Simulation summary

* Zn₄Ga₅Al₂ (Immm, no. 71): r2SCAN width of the photon-energy range with hyperbolic dispersion 0.00 eV, average interband ε₂ between 800 and 2500 nm 108
* HfCoSi (P4/nmm, no. 129): r2SCAN width of the photon-energy range with hyperbolic dispersion 0.00 eV, average interband ε₂ between 800 and 2500 nm 28
* Mg₃Pd₂In₄ (C2/m, no. 12): r2SCAN width of the photon-energy range with hyperbolic dispersion 0.00 eV, average interband ε₂ between 800 and 2500 nm 43
* Mg8CuIn2 (Immm): r2SCAN width of the photon-energy range with hyperbolic dispersion 0.00 eV, average interband ε₂ between 800 and 2500 nm 45
* Sc4Ni2PtCu (R-3m): r2SCAN width of the photon-energy range with hyperbolic dispersion 0.00 eV, average interband ε₂ between 800 and 2500 nm 26
* Sc₂ZrRh₄Zn (R3̄m, no. 166): r2SCAN width of the photon-energy range with hyperbolic dispersion 0.00 eV, average interband ε₂ between 800 and 2500 nm 43
* CaCuGa6 (P4/mmm): r2SCAN width of the photon-energy range with hyperbolic dispersion 0.00 eV, average interband ε₂ between 800 and 2500 nm 35
* RuPd2In3 (P4/mmm): r2SCAN width of the photon-energy range with hyperbolic dispersion 0.00 eV, average interband ε₂ between 800 and 2500 nm 24
* Y₃CuAl₄ (Pmmn, no. 59): r2SCAN width of the photon-energy range with hyperbolic dispersion 0.00 eV, average interband ε₂ between 800 and 2500 nm 38
* CrCo₂Ni₉ (P4/mmm, no. 123): r2SCAN width of the photon-energy range with hyperbolic dispersion 0.00 eV, average interband ε₂ between 800 and 2500 nm 60
* ZnSbN (Cm, no. 8): r2SCAN+rVV10 width of the photon-energy range with hyperbolic dispersion 1.88 eV, average interband ε₂ between 800 and 2500 nm 6.3
* CaCu5-type GdFe₅: r2SCAN width of the photon-energy range with hyperbolic dispersion 0.00 eV, average interband ε₂ between 800 and 2500 nm 32